DFT results

With r2SCAN+U, we obtain for monoclinic K2FeGaO4 (Pc) a cell volume of 252.0 Å³ and a number of atoms in the cell of 16.

Calculations on Al2TeO6 (P42/mnm) with r2SCAN+rVV10 yield a volume of the conventional unit cell (Z = 2) of 172.1 Å³.

With PBEsol, we obtain for alpha-Sc a unit-cell volume (2 atoms) of 47.27 Å³ and a volume per atom of 23.64 Å³.

Calculations on MgPt2In (I4/mmm) with r2SCAN-L yield a conventional cell volume (Z = 2) of 134.4 Å³.

Calculations on orthorhombic Y5SbSe4 (Immm) with r2SCAN+rVV10 yield a conventional cell volume (20 atoms) of 496.4 Å³.

With r2SCANh, we obtain for cubic Zn4Al6S13 (I-43m) a cell volume V (Z = 2) of 1054 Å³.

With PBEsol, we obtain for Ag2In2S3Se (C2) a unit-cell volume (16 atoms) of 394.1 Å³.

With r2SCAN+rVV10, we obtain for rhombohedral Bi3SbSe3Te3 (R3m) a volume of the conventional unit cell (hexagonal axes) of 938.9 Å³ and a number of formula units Z of 3.

Calculations on half-Heusler HfIrAs (F-43m) with r2SCAN yield a unit cell volume of 226.0 Å³ and a number of atoms in the cell of 12.

Calculations on rhombohedral Mn2HfTiO6 (R3) with SevenNet-l3i5 (machine-learned potential) yield a volume of the unit cell (hexagonal axes) of 351.1 Å³ and a number of formula units Z of 3.

With r2SCAN, we obtain for monoclinic Ta3NbO10 (Cm) a cell volume of 387.8 Å³, a number of atoms in the cell of 28 and a volume per atom of 13.85 Å³.

Calculations on monoclinic Ba2ZnV2O8 (P21/c) with revPBE+D3 yield a volume of the unit cell (52 atoms) of 796.1 Å³.